Calculated properties

When p-type carriers in B2 Hf1 O6 Sr1 (R-3) is calculated with HSE06+SOC, the Seebeck coefficient (1e+18 cm⁻³ doping, 900 K) is 821 uV/K, the Seebeck coefficient (1e+19 cm⁻³ doping, 900 K) is 622 uV/K, the Seebeck coefficient (1e+20 cm⁻³ doping, 900 K) is 424 uV/K and the Seebeck coefficient (1e+21 cm⁻³ doping, 900 K) is 228 uV/K.